When Sr4Sn3O10 [I4/mmm] is calculated with PBEsol, the unit cell volume (34 atoms) is 475.2 Å³ and the volume per atom is 13.98 Å³.

When PuBr<sub>4</sub> [C2/c, No. 15] is calculated with r2SCAN+rVV10, the unit cell volume is 700.2 Å³ and the number of atoms in the cell is 20.

We ran PET-OMat-S (machine-learned potential) on CsCoBr<sub>3</sub> [Pm-3m, No. 221] (remark: not the ground state) and found that its volume of the conventional unit cell is 150.3 Å³, its number of atoms in the cell is 5 and its volume per atom is 30.05 Å³.

When V<sub>4</sub>Mn<sub>4</sub>Co [I4/mmm, No. 139] is calculated with PBEsol, the cell volume is 205.1 Å³ and the number of formula units Z is 2.